Computed values

Q: What does PBEsol+DMFT at 600 K with a fixed double counting give for tetragonal V2Mn4AlSi (#123) (double counting: fixed, kelvin: 600)?
A: The magnetic-ion character at the poorer band edge in DMFT, set to 0 if gapless or if a wide band determines the gap is 0.0 %.

When unstrained Ta2C (P-3m1) is measured, the resistivity is 49 μΩ cm (293 K).
Task: estimate the r2SCAN result for alpha-tantalum hemicarbide (#164) (+3% strain along the [0001] axis, no transverse cell relaxation).
Answer: phonon-induced electrical resistivity parallel to the basal plane at 300 K 17.94 μΩ·cm, phonon-limited resistivity along the c axis at 300 K 15.24 μΩ·cm, electron-phonon coupling constant λ 0.213 and electron mean free path at 300 K 15.40 nm